First-principles data

crystal; space group; experiment; functional; result
UOs2; Fd-3m; density = 19.42 g/cm³ (MgCu2 type (C15), 297 K, X-ray powder diffraction); r2SCAN meta-GGA; "energy above hull 42 meV/atom; cohesive energy 7.37 eV/atom; states at Fermi level 1.27 per eV per atom; unenhanced Sommerfeld coefficient 9.00 mJ/(mol K²); density 19.3 g/cm³; formation energy with spin-orbit coupling -0.226 eV/atom"
TbNi4B; P6/mmm; -; r2SCAN meta-GGA; "energy above hull 0.0 meV/atom; states at Fermi level 0.37 per eV per atom; unenhanced Sommerfeld coefficient 5.22 mJ/(mol K²); density 9.22 g/cm³"
Ca3AuN; #62; -; r2SCAN meta-GGA; "energy above hull 30 meV/atom; cohesive energy 3.74 eV/atom; states at Fermi level 0.53 per eV per atom; unenhanced Sommerfeld coefficient 6.25 mJ/(mol K²); density 4.96 g/cm³; formation energy with spin-orbit coupling -0.864 eV/atom"
ZnNiAu2O6; #15; -; r2SCAN+U; "energy above hull 163 meV/atom; states at Fermi level 0.40 per eV per atom; unenhanced Sommerfeld coefficient 9.4 mJ/(mol K²); density 8.80 g/cm³; formation energy with spin-orbit coupling -0.596 eV/atom"
Co2IrSb6; P-31m; -; r2SCAN meta-GGA; "energy above hull 139 meV/atom; cohesive energy 3.64 eV/atom; states at Fermi level 0.49 per eV per atom; unenhanced Sommerfeld coefficient 10.26 mJ/(mol K²); density 8.92 g/cm³; formation energy with spin-orbit coupling -0.100 eV/atom"
Zr2Co2Ag; #127; -; r2SCAN meta-GGA; "energy above hull 94 meV/atom; cohesive energy 4.90 eV/atom; states at Fermi level 0.68 per eV per atom; unenhanced Sommerfeld coefficient 8.05 mJ/(mol K²); density 8.13 g/cm³"
La2Rh; #166; -; r2SCAN meta-GGA; "energy above hull 16 meV/atom; cohesive energy 5.03 eV/atom; states at Fermi level 0.91 per eV per atom; unenhanced Sommerfeld coefficient 6.45 mJ/(mol K²); density 6.55 g/cm³"
Sc2TaRu5B2; #127; -; r2SCAN meta-GGA; "energy above hull 7 meV/atom; cohesive energy 6.63 eV/atom; states at Fermi level 0.59 per eV per atom; unenhanced Sommerfeld coefficient 13.8 mJ/(mol K²); density 9.76 g/cm³; formation energy with spin-orbit coupling -0.642 eV/atom"
UMn2; #227; density = 12.57 g/cm³ (C15); r2SCAN meta-GGA; "energy above hull 121 meV/atom; cohesive energy 3.93 eV/atom; states at Fermi level 1.01 per eV per atom; unenhanced Sommerfeld coefficient 7.17 mJ/(mol K²); density 11.83 g/cm³; formation energy with spin-orbit coupling 0.018 eV/atom"
WFe3Al2; #123; -; r2SCAN meta-GGA; "energy above hull 105 meV/atom; cohesive energy 4.95 eV/atom; states at Fermi level 0.49 per eV per atom; unenhanced Sommerfeld coefficient 6.96 mJ/(mol K²); density 8.75 g/cm³; formation energy with spin-orbit coupling -0.087 eV/atom"
AgCuSn2Se4; Fmm2; -; r2SCAN+rVV10; "energy above hull 103 meV/atom; cohesive energy 3.40 eV/atom; states at Fermi level 0.19 per eV per atom; unenhanced Sommerfeld coefficient 3.52 mJ/(mol K²); density 5.96 g/cm³; formation energy with spin-orbit coupling -0.262 eV/atom"
TiFeIrGe; F-43m; -; r2SCAN meta-GGA; "energy above hull 75 meV/atom; cohesive energy 5.60 eV/atom; states at Fermi level 0.30 per eV per atom; unenhanced Sommerfeld coefficient 2.80 mJ/(mol K²); density 11.24 g/cm³; formation energy with spin-orbit coupling -0.501 eV/atom"
Zr2B3; #63; -; r2SCAN meta-GGA; "energy above hull 28 meV/atom; cohesive energy 6.92 eV/atom; states at Fermi level 0.34 per eV per atom; unenhanced Sommerfeld coefficient 4.05 mJ/(mol K²); density 6.17 g/cm³"
Ba3Sr2Au2; #12; -; r2SCAN meta-GGA; "energy above hull 12 meV/atom; cohesive energy 2.85 eV/atom; states at Fermi level 0.72 per eV per atom; unenhanced Sommerfeld coefficient 11.83 mJ/(mol K²); density 5.29 g/cm³; formation energy with spin-orbit coupling -0.491 eV/atom"
Pd14AuSb; #38; -; r2SCAN meta-GGA; "energy above hull 47 meV/atom; cohesive energy 4.05 eV/atom; states at Fermi level 1.18 per eV per atom; unenhanced Sommerfeld coefficient 44.5 mJ/(mol K²); density 12.16 g/cm³; formation energy with spin-orbit coupling -0.090 eV/atom"
Zr3Ti3SiAs2; #189; -; r2SCAN meta-GGA; "energy above hull 0.0 meV/atom; cohesive energy 5.66 eV/atom; states at Fermi level 0.33 per eV per atom; unenhanced Sommerfeld coefficient 7.02 mJ/(mol K²); density 6.24 g/cm³"
TaNb2B4; Immm; -; r2SCAN meta-GGA; "energy above hull 15 meV/atom; cohesive energy 7.34 eV/atom; states at Fermi level 0.27 per eV per atom; unenhanced Sommerfeld coefficient 4.41 mJ/(mol K²); density 9.35 g/cm³; formation energy with spin-orbit coupling -0.823 eV/atom"
La5MgSn3; #193; -; r2SCAN meta-GGA; "energy above hull 35 meV/atom; cohesive energy 4.18 eV/atom; states at Fermi level 0.55 per eV per atom; unenhanced Sommerfeld coefficient 11.70 mJ/(mol K²); density 6.22 g/cm³; formation energy with spin-orbit coupling -0.724 eV/atom"
LaCuAg; #12; -; r2SCAN meta-GGA; "energy above hull 22 meV/atom; cohesive energy 3.79 eV/atom; states at Fermi level 0.63 per eV per atom; unenhanced Sommerfeld coefficient 4.50 mJ/(mol K²); density 7.80 g/cm³"
Y2Pt9Ga; P4/mmm; -; r2SCAN meta-GGA; "energy above hull 16 meV/atom; cohesive energy 6.03 eV/atom; states at Fermi level 0.72 per eV per atom; unenhanced Sommerfeld coefficient 20.3 mJ/(mol K²); density 16.85 g/cm³; formation energy with spin-orbit coupling -0.807 eV/atom"
Tl3Pu2Br8; C2/m; -; r2SCAN+U; "energy above hull 72 meV/atom; states at Fermi level 0.41 per eV per atom; unenhanced Sommerfeld coefficient 12.5 mJ/(mol K²); density 5.63 g/cm³; states at Fermi level with spin-orbit coupling 0.43 per eV per atom"
Sc2Ga5Al; Pbam; -; r2SCAN meta-GGA; "energy above hull 0.0 meV/atom; cohesive energy 3.74 eV/atom; states at Fermi level 0.40 per eV per atom; unenhanced Sommerfeld coefficient 7.52 mJ/(mol K²); density 5.73 g/cm³"
Ba2PtZn7; #115; -; r2SCAN meta-GGA; "energy above hull 91 meV/atom; cohesive energy 2.31 eV/atom; states at Fermi level 0.58 per eV per atom; unenhanced Sommerfeld coefficient 13.7 mJ/(mol K²); density 7.14 g/cm³; formation energy with spin-orbit coupling -0.297 eV/atom"
Fr2CaZn3F12; #166; -; r2SCAN meta-GGA; "energy above hull 0.0 meV/atom; states at Fermi level 0.28 per eV per atom; unenhanced Sommerfeld coefficient 11.9 mJ/(mol K²); density 5.12 g/cm³; formation energy with spin-orbit coupling -2.705 eV/atom"
VFeCu; #63; -; r2SCAN meta-GGA; "energy above hull 128 meV/atom; cohesive energy 4.36 eV/atom; states at Fermi level 0.58 per eV per atom; unenhanced Sommerfeld coefficient 4.11 mJ/(mol K²); density 7.64 g/cm³"
TiCu5Zn6; #71; -; r2SCAN meta-GGA; "energy above hull 54 meV/atom; cohesive energy 2.84 eV/atom; states at Fermi level 0.30 per eV per atom; unenhanced Sommerfeld coefficient 8.4 mJ/(mol K²); density 8.07 g/cm³"
Nb9W; P21/m; -; r2SCAN meta-GGA; "energy above hull 7 meV/atom; cohesive energy 6.59 eV/atom; states at Fermi level 1.26 per eV per atom; unenhanced Sommerfeld coefficient 29.6 mJ/(mol K²); density 9.53 g/cm³; formation energy with spin-orbit coupling -0.001 eV/atom"
YCu2Ga5; Immm; -; r2SCAN meta-GGA; "energy above hull 73 meV/atom; cohesive energy 3.57 eV/atom; states at Fermi level 0.24 per eV per atom; unenhanced Sommerfeld coefficient 4.56 mJ/(mol K²); density 7.05 g/cm³"
Zr6NiRu5; #71; -; r2SCAN meta-GGA; "energy above hull 40 meV/atom; cohesive energy 6.49 eV/atom; states at Fermi level 0.34 per eV per atom; unenhanced Sommerfeld coefficient 9.6 mJ/(mol K²); density 8.93 g/cm³"
Y4Au3Al; #25; -; r2SCAN meta-GGA; "energy above hull 25 meV/atom; cohesive energy 4.61 eV/atom; states at Fermi level 0.73 per eV per atom; unenhanced Sommerfeld coefficient 13.68 mJ/(mol K²); density 8.39 g/cm³; formation energy with spin-orbit coupling -0.850 eV/atom"
Y6InSe5; #12; -; r2SCAN+rVV10; "energy above hull 4 meV/atom; cohesive energy 5.33 eV/atom; states at Fermi level 0.38 per eV per atom; unenhanced Sommerfeld coefficient 10.7 mJ/(mol K²); density 5.84 g/cm³"
BaSrInSn; Amm2; -; r2SCAN meta-GGA; "energy above hull 33 meV/atom; cohesive energy 3.08 eV/atom; states at Fermi level 0.42 per eV per atom; unenhanced Sommerfeld coefficient 4.00 mJ/(mol K²); density 4.96 g/cm³; formation energy with spin-orbit coupling -0.714 eV/atom"